DFT results

## rhombohedral BiAlO₃
r2SCAN meta-GGA results
V(300 K): 11.26 Å³ per atom
mass density at 300 K: 8.38 g cm⁻³
bulk modulus without zero-point or thermal effects: 130 GPa
experiment: density = 8.201 g/cm³ (perovskite, from unit-cell volume)

## Cu₂Al₂SeS₃ in C2, #5
r2SCAN meta-GGA results
V(300 K): 19.31 Å³ per atom
mass density at 300 K: 3.83 g cm⁻³
bulk modulus without zero-point or thermal effects: 84 GPa